Simulation summary

When Hf4Ta4Te3Se (I4mm, tetragonal) is calculated with HSE06+D3(BJ), the conventional cell volume is 492.4 Å³ and the number of atoms in the cell is 24.
We ran r2SCAN+rVV10 on MgSnO (C2/m, monoclinic) and found that its conventional cell volume is 1117 Å³, its number of atoms in the cell is 72 and its volume per atom is 15.51 Å³.
When Mn2PdBi2 (I4/mmm, tetragonal) is calculated with r2SCAN+rVV10, the conventional cell volume is 215.5 Å³ and the number of atoms in the cell is 10.
We ran LDA on TaSiC2 (P63mc) and found that its conventional cell volume (Z = 2) is 95.56 Å³.
We ran MACE-MPA-0 (machine-learned potential) on Li2Si (R-3m, rhombohedral) and found that its conventional cell volume (hexagonal axes, 18 atoms) is 306.7 Å³ and its volume per atom is 17.04 Å³.
We ran PET-OMAD-S (machine-learned potential) on Zr2Si3Ge (Amm2, orthorhombic) and found that its conventional cell volume is 200.0 Å³ and its number of atoms in the cell is 12.
We ran revPBE+D3 on A15 Nb3Ge (Pm-3n, cubic) and found that its conventional cell volume is 129.8 Å³ and its number of atoms in the cell is 8.
When Pb2HfTiO6 (Fm-3m, cubic) is calculated with PBEsol, the conventional cell volume is 517.7 Å³, the number of atoms in the cell is 40 and the volume per atom is 12.94 Å³.
We ran MACE-MPA-0 (machine-learned potential) on MgSbSe2I (C2/m) and found that its conventional cell volume is 578.0 Å³, its number of atoms in the cell is 20 and its volume per atom is 28.90 Å³.
We ran PBE on Ag (Im-3m) and found that its conventional cell volume (2 atoms) is 35.90 Å³.
When In2TeS (Fmmm, orthorhombic) is calculated with PET-MAD-S 1.6 (machine-learned potential), the conventional cell volume is 958.4 Å³, the number of formula units Z is 8 and the volume per atom is 29.95 Å³.
When YAu4P2F (Pm) is calculated with r2SCAN+rVV10, the conventional cell volume is 1293 Å³, the number of atoms in the cell is 72 and the volume per atom is 17.96 Å³.
We ran PBEsol on VIrNi (P63/mmc) and found that its conventional cell volume (6 atoms) is 74.21 Å³.
We ran PBEsol on K2NaLiTe2 (P-4m2, tetragonal) and found that its conventional cell volume is 189.9 Å³, its number of formula units Z is 1 and its volume per atom is 31.65 Å³.
We ran MACE-MPA-0 (machine-learned potential) on MoPd2Cu (Fmmm, orthorhombic) and found that its conventional cell volume is 231.7 Å³, its number of formula units Z is 4 and its volume per atom is 14.48 Å³.
When SnSi3 (P-3m1) is calculated with PBEsol, the conventional cell volume is 186.1 Å³ and the number of formula units Z is 2.